NiGaSi (space group P4/nmm) | r²SCAN | volume of the unit cell 82.80 Å³ | number of atoms in the cell 6
hexagonal C<sub>2</sub>NbTa (space group P-6m2) | PET-OMAD-S (machine-learned potential) | unit-cell volume (4 atoms) 45.30 Å³
tetragonal CoGaMn<sub>2</sub> (space group P4/mmm) | MS2 | unit cell volume (Z = 1) 50.17 Å³ | volume per atom 12.54 Å³
RbIBr (space group Cm) | r²SCAN | cell volume 1126 Å³ | number of formula units Z 8
monoclinic MoS<sub>6</sub>V<sub>2</sub> (space group C2/m) | r2SCAN+rVV10 | cell volume 320.9 Å³ | number of formula units Z 2 | volume per atom 17.83 Å³
tetragonal FrNb<sub>3</sub>O<sub>10</sub>Sr<sub>2</sub> (space group P4/mmm) | r²SCAN | unit-cell volume (16 atoms) 242.1 Å³
rhombohedral Bi<sub>2</sub>Se<sub>3</sub> (space group R-3c) | r²SCAN | unit-cell volume (hexagonal axes, 30 atoms) 944.4 Å³ | volume per atom 31.48 Å³
NbI5 (space group P63/mmc) | optB86b-vdW | conventional cell volume (12 atoms) 559.0 Å³